Computed values

compound	symmetry	theory	result	measured
KB2F7	P21/c	r2SCAN meta-GGA	D_calc 2.13 g/cm³; energy relative to competing phases 10 meV atom⁻¹; E_coh 5.08 eV per atom	-
Sc2GaC2	I4/mmm, #139	r2SCAN meta-GGA	D_calc 4.438 g/cm³; average nearest-neighbor distance 2.039 angstrom; lattice parameter along the a axis 3.345 angstrom; c-axis lattice parameter 12.28 angstrom; mean distance between the gallium site and the 2 closest atoms 1.911 angstrom	-
Sc3SiC	P4/mbm, #127	GGA-PBE	D_calc 3.35 g/cm³; E_coh 5.65 eV per atom; density of states at the Fermi level 0.52 per eV per atom	-
CuCdI3	P-3m1, #164	optB86b-vdW	D_calc 5.78 g/cm³; energy relative to competing phases 11 meV atom⁻¹	-
NaHgIn4	Pmmm	r2SCAN meta-GGA	D_calc 7.31 g/cm³; E_coh 1.93 eV per atom; density of states at the Fermi level 0.44 per eV per atom	-
K4CdAs2	R-3m, #166	r²SCAN+rVV10	D_calc 2.64 g/cm³; energy relative to competing phases -27 meV atom⁻¹; E_coh 2.12 eV per atom	-
KTeF5	P4/nmm	r2SCAN meta-GGA	D_calc 3.78 g/cm³; energy relative to competing phases 6 meV atom⁻¹; E_coh 3.64 eV per atom	KTeF5 (Pbcm): density 3.547 g/cm³ (single crystal, 298 K, X-ray density)
Li3SrTaO5	P-1, #2	r2SCAN meta-GGA	D_calc 5.21 g/cm³; energy relative to competing phases 87 meV atom⁻¹; E_coh 5.57 eV per atom	-
CsTi2F9	P4/mmm, #123	r2SCAN meta-GGA	D_calc 2.66 g/cm³; E_coh 5.02 eV per atom	-
RbNi2P2	C2/m, #12	r²SCAN+rVV10	D_calc 4.50 g/cm³; energy relative to competing phases -49 meV atom⁻¹; E_coh 4.14 eV per atom; density of states at the Fermi level 0.27 per eV per atom	-
TlBa2UO6	Fm-3m, #225	r²SCAN+U	D_calc 8.15 g/cm³	-
Ho3Cu4Ge4	Immm, #71	r2SCAN meta-GGA	D_calc 9.13 g/cm³; energy relative to competing phases -31 meV atom⁻¹; density of states at the Fermi level 0.19 per eV per atom	-